Computed values

r²SCAN+D4+SOC gives MgI2 (magnesium diiodide) in R-3m, rhombohedral a volume of the conventional unit cell (hexagonal axes, 9 atoms) of 315.6 Å³.
r2SCAN gives BaPt6B4 in P-3m1 a volume of the conventional unit cell (11 atoms) of 176.2 Å³ and a volume per atom of 16.02 Å³.
PBEsol predicts that Mo2Nb2CN in P3m1, trigonal has a volume of the conventional unit cell (6 atoms) of 77.41 Å³.
PET-OMAD-S (machine-learned potential) predicts that Y6GaBCPb in P4mm, tetragonal has a volume of the conventional unit cell (Z = 1) of 234.2 Å³ and a volume per atom of 23.42 Å³.
HSE06 gives MnCo3B2 in Fmm2, orthorhombic a volume of the conventional unit cell of 220.2 Å³ and a number of formula units Z of 4.
r2SCAN predicts that AcAlGe in P-6m2, hexagonal has a volume of the conventional unit cell (3 atoms) of 77.46 Å³ and a volume per atom of 25.82 Å³.
r2SCAN predicts that ZrGeN2 in P4/mmm, tetragonal has a volume of the conventional unit cell of 48.32 Å³, a number of formula units Z of 1 and a volume per atom of 12.08 Å³.
BEEF-vdW gives Sr2SnPbSi in Pm, monoclinic a volume of the conventional unit cell of 162.1 Å³ and a number of formula units Z of 1.
AM05 gives CrRh4 in I4/m, tetragonal a volume of the conventional unit cell of 130.1 Å³ and a number of formula units Z of 2.
PBE+D3(BJ) predicts that SbNbSe4 in P-6m2 has a volume of the conventional unit cell (Z = 1) of 137.1 Å³.
r2SCAN gives CoFeN in P4mm a volume of the conventional unit cell of 29.52 Å³ and a number of atoms in the cell of 3.
HSE06 predicts that Ga2SiO5 in Pnnm has a volume of the conventional unit cell (Z = 4) of 363.5 Å³.
MS1 gives LaSF (lanthanum sulfofluoride) in P63/mmc, hexagonal a volume of the conventional unit cell of 118.1 Å³ and a number of formula units Z of 2.
r2SCAN gives Hg6Sb2OF12 in P1, triclinic a volume of the conventional unit cell (21 atoms) of 397.9 Å³.
r2SCAN gives IrPt2 in P63/mmc, hexagonal a volume of the conventional unit cell (Z = 2) of 89.64 Å³ and a volume per atom of 14.94 Å³.
PET-OMat-S (machine-learned potential) gives CaZn2Ag2 in I4/mmm, tetragonal a volume of the conventional unit cell (Z = 2) of 208.7 Å³.
r²SCAN+D3(BJ)-ATM gives VTa in Cmmm, orthorhombic a volume of the conventional unit cell (4 atoms) of 62.70 Å³ and a volume per atom of 15.67 Å³.
PBEsol gives HfTa2WC4 in Cm, monoclinic a volume of the conventional unit cell of 176.1 Å³ and a number of formula units Z of 2.
PET-MAD-S 1.6 (machine-learned potential) gives Sr2PtLi in R3m, rhombohedral a volume of the conventional unit cell (hexagonal axes) of 394.9 Å³ and a number of atoms in the cell of 12.
SG4 gives K2ScAlF4Cl4 in I4/mmm a volume of the conventional unit cell (24 atoms) of 485.2 Å³.
LDA predicts that WC-type niobium(III) nitride in P-6m2, hexagonal has a volume of the conventional unit cell (2 atoms) of 20.96 Å³.
HSE06 predicts that Cs3Ag2Cl2Br3 in I4/mmm, tetragonal has a volume of the conventional unit cell of 765.1 Å³ and a number of formula units Z of 2.
MACE-MPA-0 (machine-learned potential) gives Nb2C (niobium hemicarbide) in P-3m1, trigonal a volume of the conventional unit cell (3 atoms) of 42.18 Å³ and a volume per atom of 14.06 Å³.
r2SCAN gives BaRhGa4 in Pmma, orthorhombic a volume of the conventional unit cell of 253.8 Å³ and a number of atoms in the cell of 12.
r2SCAN gives Ge2C3 in R3m a volume of the conventional unit cell (hexagonal axes, Z = 6) of 324.3 Å³.
vdW-DF3-opt2 gives Ge2As2Te5 in P-3m1, trigonal a volume of the conventional unit cell (Z = 1) of 246.9 Å³.
EAM (force field) predicts that Ta2W in I4/mmm has a volume of the conventional unit cell (6 atoms) of 103.0 Å³.
HSE06 gives CoFe in P-3m1, trigonal a volume of the conventional unit cell (Z = 6) of 142.1 Å³.
PET-MAD-S 1.6 (machine-learned potential) predicts that Ti3V in Cmcm, orthorhombic has a volume of the conventional unit cell of 260.5 Å³ and a number of atoms in the cell of 16.
r2SCAN predicts that TiNb2PtCu6 in P4mm, tetragonal has a volume of the conventional unit cell of 136.8 Å³, a number of atoms in the cell of 10 and a volume per atom of 13.68 Å³.
SevenNet-l3i5 (machine-learned potential) predicts that Cu3Sn in P63/mmc, hexagonal has a volume of the conventional unit cell (8 atoms) of 115.7 Å³.
r²SCAN+D3(BJ) gives MgSn5O6 in Cm, monoclinic a volume of the conventional unit cell (Z = 2) of 407.4 Å³.